{"formula": "Bi1 Zr2", "sg": "I4/mmm", "xc": "r²SCAN", "main component Vzz of the EFG tensor at Bi [×10²¹ V/m²]": -2.45, "bismuth electric field gradient (EFG) asymmetry parameter": 0.00, "modulus of the bismuth nuclear quadrupole coupling e²Qq/h [MHz]": 25.0, "highest zero-field quadrupole resonance frequency of the Bi nuclei [MHz]": 4.17}
{"formula": "S1 Se1 Si1", "sg": "Ima2", "xc": "r²SCAN+rVV10", "main component Vzz of the EFG tensor at Si [×10²¹ V/m²]": -0.36, "silicon electric field gradient (EFG) asymmetry parameter": 0.41, "main component Vzz of the EFG tensor at Se [×10²¹ V/m²]": -31.7, "selenium electric field gradient (EFG) asymmetry parameter": 0.42, "main component Vzz of the EFG tensor at S [×10²¹ V/m²]": -12.8, "sulfur electric field gradient (EFG) asymmetry parameter": 0.67}
{"formula": "Al2 Co1 Ta1", "sg": "P4/mmm", "xc": "r²SCAN", "main component Vzz of the EFG tensor at Ta [×10²¹ V/m²]": 14.9, "tantalum electric field gradient (EFG) asymmetry parameter": 0.00, "modulus of the tantalum nuclear quadrupole coupling e²Qq/h [MHz]": 1143, "highest zero-field quadrupole resonance frequency of the Ta nuclei [MHz]": 245, "main component Vzz of the EFG tensor at Co [×10²¹ V/m²]": 2.95, "cobalt electric field gradient (EFG) asymmetry parameter": 0.00}
{"formula": "Mo1 Pt1 Rh1", "sg": "Imm2", "xc": "r²SCAN", "main component Vzz of the EFG tensor at Mo [×10²¹ V/m²]": -2.88, "modulus of the molybdenum nuclear quadrupole coupling e²Qq/h [MHz]": 1.53, "highest zero-field quadrupole resonance frequency of the Mo nuclei [MHz]": 0.457, "main component Vzz of the EFG tensor at Rh [×10²¹ V/m²]": 3.54, "rhodium electric field gradient (EFG) asymmetry parameter": 0.84}
{"formula": "YV2Ge2", "sg": "I4/mmm", "xc": "r²SCAN", "main component Vzz of the EFG tensor at Y [×10²¹ V/m²]": -4.40, "yttrium electric field gradient (EFG) asymmetry parameter": 0.00, "main component Vzz of the EFG tensor at V [×10²¹ V/m²]": 0.63, "vanadium electric field gradient (EFG) asymmetry parameter": 0.00, "modulus of the vanadium nuclear quadrupole coupling e²Qq/h [MHz]": 0.793, "highest zero-field quadrupole resonance frequency of the V nuclei [MHz]": 0.170}
{"formula": "Np2 P2 U3", "sg": "C2/m", "xc": "r²SCAN", "main component Vzz of the EFG tensor at P [×10²¹ V/m²]": 2.53, "phosphorus electric field gradient (EFG) asymmetry parameter": 0.57}
{"formula": "C4H7N2O3PZn", "sg": "P212121", "xc": "r²SCAN+rVV10", "main component Vzz of the EFG tensor at Zn [×10²¹ V/m²]": -0.84, "zinc electric field gradient (EFG) asymmetry parameter": 0.42, "modulus of the zinc nuclear quadrupole coupling e²Qq/h [MHz]": 2.47, "highest zero-field quadrupole resonance frequency of the Zn nuclei [MHz]": 0.718, "main component Vzz of the EFG tensor at P [×10²¹ V/m²]": -0.62, "phosphorus electric field gradient (EFG) asymmetry parameter": 0.53}
{"formula": "C11H14BCoF4", "sg": "Cc", "xc": "r²SCAN+rVV10", "main component Vzz of the EFG tensor at Co [×10²¹ V/m²]": 13.4, "cobalt electric field gradient (EFG) asymmetry parameter": 0.55, "modulus of the cobalt nuclear quadrupole coupling e²Qq/h [MHz]": 136, "highest zero-field quadrupole resonance frequency of the Co nuclei [MHz]": 28.2, "main component Vzz of the EFG tensor at B [×10²¹ V/m²]": -0.084, "boron electric field gradient (EFG) asymmetry parameter": 0.86}
{"formula": "C7H13InO2", "sg": "P-1", "xc": "r²SCAN+rVV10", "main component Vzz of the EFG tensor at In [×10²¹ V/m²]": -45.9, "indium electric field gradient (EFG) asymmetry parameter": 0.33, "modulus of the indium nuclear quadrupole coupling e²Qq/h [MHz]": 856, "highest zero-field quadrupole resonance frequency of the In nuclei [MHz]": 141}
{"formula": "KNaCuBr3", "sg": "P21/m", "xc": "r²SCAN+rVV10", "main component Vzz of the EFG tensor at K [×10²¹ V/m²]": 1.16, "potassium electric field gradient (EFG) asymmetry parameter": 0.99, "modulus of the potassium nuclear quadrupole coupling e²Qq/h [MHz]": 1.69, "highest zero-field quadrupole resonance frequency of the K nuclei [MHz]": 0.974, "main component Vzz of the EFG tensor at Na [×10²¹ V/m²]": 0.165, "sodium electric field gradient (EFG) asymmetry parameter": 0.30}
{"formula": "K2 Na1 Pa1 Te4", "sg": "P2/m", "xc": "r²SCAN+rVV10", "main component Vzz of the EFG tensor at Na [×10²¹ V/m²]": 0.153, "sodium electric field gradient (EFG) asymmetry parameter": 0.66, "modulus of the sodium nuclear quadrupole coupling e²Qq/h [MHz]": 0.385, "highest zero-field quadrupole resonance frequency of the Na nuclei [MHz]": 0.206, "main component Vzz of the EFG tensor at Pa [×10²¹ V/m²]": -23.9, "protactinium electric field gradient (EFG) asymmetry parameter": 0.56}
{"formula": "Y3SbTe2", "sg": "P-3m1", "xc": "r²SCAN+rVV10", "main component Vzz of the EFG tensor at Sb [×10²¹ V/m²]": 1.77, "antimony electric field gradient (EFG) asymmetry parameter": 0.00, "modulus of the antimony nuclear quadrupole coupling e²Qq/h [MHz]": 23.2, "highest zero-field quadrupole resonance frequency of the Sb nuclei [MHz]": 6.95, "main component Vzz of the EFG tensor at Te [×10²¹ V/m²]": -0.99, "tellurium electric field gradient (EFG) asymmetry parameter": 0.00}
{"formula": "Bi1 Pd6 Se2", "sg": "I4mm", "xc": "r²SCAN", "main component Vzz of the EFG tensor at Bi [×10²¹ V/m²]": 7.51, "bismuth electric field gradient (EFG) asymmetry parameter": 0.00, "modulus of the bismuth nuclear quadrupole coupling e²Qq/h [MHz]": 76.7, "highest zero-field quadrupole resonance frequency of the Bi nuclei [MHz]": 12.8}
{"formula": "Cu3 F12 Li4 Pb1", "sg": "Im-3", "xc": "r²SCAN+U", "main component Vzz of the EFG tensor at Li [×10²¹ V/m²]": 0.066, "lithium electric field gradient (EFG) asymmetry parameter": 0.00, "modulus of the lithium nuclear quadrupole coupling e²Qq/h [MHz]": 0.064, "highest zero-field quadrupole resonance frequency of the Li nuclei [MHz]": 0.032, "main component Vzz of the EFG tensor at Pb [×10²¹ V/m²]": 0.00, "main component Vzz of the EFG tensor at Cu [×10²¹ V/m²]": -16.3}
{"formula": "Al1 Fe3 Rh4", "sg": "Pmmm", "xc": "r²SCAN", "main component Vzz of the EFG tensor at Al [×10²¹ V/m²]": 0.38, "aluminum electric field gradient (EFG) asymmetry parameter": 0.35, "modulus of the aluminum nuclear quadrupole coupling e²Qq/h [MHz]": 1.35, "highest zero-field quadrupole resonance frequency of the Al nuclei [MHz]": 0.396}
{"formula": "BaMgAsF", "sg": "P4/nmm", "xc": "r²SCAN", "main component Vzz of the EFG tensor at Ba [×10²¹ V/m²]": 3.91, "barium electric field gradient (EFG) asymmetry parameter": 0.00, "modulus of the barium nuclear quadrupole coupling e²Qq/h [MHz]": 22.3, "highest zero-field quadrupole resonance frequency of the Ba nuclei [MHz]": 11.2, "main component Vzz of the EFG tensor at Mg [×10²¹ V/m²]": 0.36, "magnesium electric field gradient (EFG) asymmetry parameter": 0.00}
{"formula": "Co1 Cr1 Se3", "sg": "Cmc21", "xc": "r²SCAN", "main component Vzz of the EFG tensor at Co [×10²¹ V/m²]": 2.99, "cobalt electric field gradient (EFG) asymmetry parameter": 0.53, "modulus of the cobalt nuclear quadrupole coupling e²Qq/h [MHz]": 30.3, "highest zero-field quadrupole resonance frequency of the Co nuclei [MHz]": 6.32, "main component Vzz of the EFG tensor at Cr [×10²¹ V/m²]": 0.81, "chromium electric field gradient (EFG) asymmetry parameter": 0.21}
{"formula": "Cs2AgScBr6", "sg": "Fm-3m", "xc": "r²SCAN+rVV10", "main component Vzz of the EFG tensor at Cs [×10²¹ V/m²]": 0.00, "main component Vzz of the EFG tensor at Ag [×10²¹ V/m²]": 0.00, "main component Vzz of the EFG tensor at Sc [×10²¹ V/m²]": 0.00, "main component Vzz of the EFG tensor at Br [×10²¹ V/m²]": 17.8, "bromine electric field gradient (EFG) asymmetry parameter": 0.00, "modulus of the bromine nuclear quadrupole coupling e²Qq/h [MHz]": 133}
{"formula": "Cu4 Mg1 Pd7", "sg": "P-1", "xc": "r²SCAN", "main component Vzz of the EFG tensor at Mg [×10²¹ V/m²]": 0.42, "magnesium electric field gradient (EFG) asymmetry parameter": 0.43, "modulus of the magnesium nuclear quadrupole coupling e²Qq/h [MHz]": 2.03, "highest zero-field quadrupole resonance frequency of the Mg nuclei [MHz]": 0.590}
{"formula": "Al2 Cu1 Ir2 Ni1 Zr2", "sg": "P-4m2", "xc": "r²SCAN", "main component Vzz of the EFG tensor at Zr [×10²¹ V/m²]": -0.46, "zirconium electric field gradient (EFG) asymmetry parameter": 0.79, "modulus of the zirconium nuclear quadrupole coupling e²Qq/h [MHz]": 1.97, "highest zero-field quadrupole resonance frequency of the Zr nuclei [MHz]": 0.540, "main component Vzz of the EFG tensor at Ni [×10²¹ V/m²]": -0.25, "nickel electric field gradient (EFG) asymmetry parameter": 0.21}
{"formula": "Ba2MgAg3In4", "sg": "P-4m2", "xc": "r²SCAN", "main component Vzz of the EFG tensor at Ba [×10²¹ V/m²]": 3.77, "barium electric field gradient (EFG) asymmetry parameter": 0.17, "modulus of the barium nuclear quadrupole coupling e²Qq/h [MHz]": 21.5, "highest zero-field quadrupole resonance frequency of the Ba nuclei [MHz]": 10.8, "main component Vzz of the EFG tensor at Mg [×10²¹ V/m²]": -0.51, "magnesium electric field gradient (EFG) asymmetry parameter": 0.00}
{"formula": "Ba1 Cu1 Pd1 Sr1", "sg": "R3m", "xc": "r²SCAN+rVV10", "main component Vzz of the EFG tensor at Ba [×10²¹ V/m²]": -5.69, "barium electric field gradient (EFG) asymmetry parameter": 0.00, "modulus of the barium nuclear quadrupole coupling e²Qq/h [MHz]": 32.5, "highest zero-field quadrupole resonance frequency of the Ba nuclei [MHz]": 16.2, "main component Vzz of the EFG tensor at Sr [×10²¹ V/m²]": -0.74, "strontium electric field gradient (EFG) asymmetry parameter": 0.00}
{"formula": "C1 Ga1 Mg1 Sc2", "sg": "P4/mmm", "xc": "r²SCAN", "main component Vzz of the EFG tensor at C [×10²¹ V/m²]": 2.30, "carbon electric field gradient (EFG) asymmetry parameter": 0.00}
{"formula": "TiNb3(PO4)6", "sg": "P1", "xc": "r²SCAN+U", "main component Vzz of the EFG tensor at Ti [×10²¹ V/m²]": 7.93, "titanium electric field gradient (EFG) asymmetry parameter": 0.14, "modulus of the titanium nuclear quadrupole coupling e²Qq/h [MHz]": 47.4, "highest zero-field quadrupole resonance frequency of the Ti nuclei [MHz]": 10.1}